Computed values

monoclinic ordered Ti₀.₅Zr₀.₅O₂ (P2₁, no. 4) / GGA-PBE / conventional cell volume: 131.1 Å³ / number of atoms in the cell: 12
trigonal In₂GaN₂As (P3m1, no. 156) / GGA-PBEsol / unit cell volume (6 atoms): 104.9 Å³
GaAlO3 (Cm) / vdW-DF-cx / unit cell volume (20 atoms): 202.9 Å³ / volume per atom: 10.15 Å³
monoclinic Mg₂PbHg₃Se₃Te₃ (Cm, no. 8) / HISS / unit-cell volume: 768.7 Å³ / number of formula units Z: 2 / volume per atom: 32.03 Å³